Calculated properties

B3PW91 gives RbNaZn2P2 in P4mm a volume of the conventional unit cell of 139.9 Å³, a number of formula units Z of 1 and a volume per atom of 23.32 Å³.
PBEsol predicts that Cu5NiSn2 in Amm2, No. 38 has a unit-cell volume (Z = 2) of 217.3 Å³.
PBEsol gives MgGaInSe2Te2 in C2, No. 5 a volume of the unit cell of 413.4 Å³ and a number of formula units Z of 2.
r²SCAN gives Ba4Zn2O in I4/mmm, No. 139 a conventional cell volume (14 atoms) of 490.1 Å³ and a volume per atom of 35.01 Å³.
PET-OMat-S (machine-learned potential) gives AgLiCaS2 in I-4m2, No. 119 a unit-cell volume of 230.6 Å³ and a number of formula units Z of 2.
r²SCAN predicts that SnHfO2S in P4/mmm has a conventional cell volume (5 atoms) of 85.47 Å³ and a volume per atom of 17.09 Å³.
HSE06 predicts that ilmenite MgSnO3 has a unit-cell volume (hexagonal axes) of 337.5 Å³ and a number of atoms in the cell of 30.
PET-OMat-S (machine-learned potential) gives RuCoAl in Cmcm, No. 63 a volume of the unit cell of 156.2 Å³ and a number of formula units Z of 4.
BEEF-vdW predicts that SeO2 in P212121 (remark: doubtful: it relaxed to a cell whose proportions differ from the given one's by over 8%) has a volume of the conventional unit cell of 205.7 Å³ and a number of atoms in the cell of 12.
PET-OMAD-S (machine-learned potential) predicts that Ti2SeS in Imm2 has a volume of the unit cell of 123.3 Å³ and a number of formula units Z of 2.
r²SCAN predicts that Sc3ZnC in Pm-3m, No. 221 has a cell volume V (5 atoms) of 90.70 Å³.
PBEsol predicts that RbLi2Sb in R-3m, No. 166 has a unit cell volume (hexagonal axes) of 348.6 Å³, a number of formula units Z of 3 and a volume per atom of 29.05 Å³.
PBE gives NbCr3Ni2C in Fd-3m, No. 227 a volume of the conventional unit cell (Z = 16) of 1307 Å³ and a volume per atom of 11.67 Å³.
r2SCAN+rVV10 predicts that BeAl2Sn2N4 in Pmc2_1, No. 26 has a cell volume (Z = 8) of 902.2 Å³.
HSE06 gives Li5Nb6O18 in P1, No. 1 a cell volume (58 atoms) of 639.7 Å³.
r²SCAN predicts that MgTe in F-43m, No. 216 has a volume of the conventional unit cell (Z = 4) of 269.7 Å³.
PBEsol predicts that HfCrP in P-62m has a unit-cell volume (Z = 3) of 124.7 Å³.
r²SCAN gives Ta10CuPd in P-1, No. 2 a unit-cell volume of 207.8 Å³ and a number of formula units Z of 1.
r²SCAN gives Li4AlBO2N2 in Pmmn, No. 59 a conventional cell volume of 206.0 Å³ and a number of atoms in the cell of 20.
PBEsol gives rock-salt ZrN in Fm-3m a cell volume (Z = 4) of 94.33 Å³ and a volume per atom of 11.79 Å³.
PBEsol predicts that Y3ScGa4O12 in Pm, No. 6 has a unit cell volume of 213.9 Å³, a number of atoms in the cell of 20 and a volume per atom of 10.70 Å³.
rVV10 gives Sb4Se3 in R-3m, No. 166 a unit cell volume (hexagonal axes) of 622.8 Å³ and a number of formula units Z of 3.
MACE-MPA-0 (machine-learned potential) predicts that ScGeNO2 in I2_12_12_1, No. 24 has a volume of the unit cell (Z = 4) of 210.5 Å³.
MS2 predicts that TaZrMo4 in F-43m, No. 216 has a unit cell volume of 418.8 Å³ and a number of atoms in the cell of 24.
MACE-MPA-0+D3(BJ) (machine-learned potential) gives rock-salt RbF a unit cell volume of 179.3 Å³ and a number of formula units Z of 4.
HSEsol gives Cu2CdSiSe4 in I-4, No. 82 a volume of the unit cell of 352.5 Å³, a number of atoms in the cell of 16 and a volume per atom of 22.03 Å³.
rVV10 gives C12H18Cd2Cl4N6S2 in P-1, No. 2 a unit cell volume (Z = 1) of 524.4 Å³.
r²SCAN predicts that Pb2SbNbO6 in Pmm2, No. 25 has a conventional cell volume (10 atoms) of 162.4 Å³.
r²SCAN gives Na2Pt2SnSi in P2_1, No. 4 a conventional cell volume of 274.0 Å³ and a number of formula units Z of 2.
PBE gives IrCuAl3 in P3m1, No. 156 a conventional cell volume of 78.27 Å³ and a number of formula units Z of 1.
r²SCAN gives KGe2H3O5 in P1, No. 1 a unit cell volume of 162.9 Å³ and a number of atoms in the cell of 11.
HSE06+D3 predicts that Ge2H in R-3m has a cell volume V (hexagonal axes) of 323.5 Å³, a number of formula units Z of 6 and a volume per atom of 17.97 Å³.